Calculated properties

r²SCAN run on sodium europium titanium oxide Na2Eu2Ti3O10 (I4/mmm) finished: spin polarisation of current = 100 %
r2SCAN+rVV10 run on Rb4NaNp3S8 (R-3m) finished: spin polarisation of current = 100 %
r²SCAN run on Rb4PdO4 (C2/m) finished: spin polarisation of current = -100 %
r2SCAN+U run on radium lanthanum manganese oxide RaLa2Mn2O7 (I4/mmm) finished: spin polarisation of current = 100 %
r2SCAN+rVV10 run on thallium uranium neptunium sulfide Tl3UNp3S8 (R-3m) finished: spin polarisation of current = 100 %
r2SCAN+U run on MnSr2O3Cl (P4/nmm) finished: spin polarisation of current = 100 %
r2SCAN+rVV10 run on cesium cerium silver sulfide Cs4Ce3AgS8 (R-3m) finished: spin polarisation of current = 100 %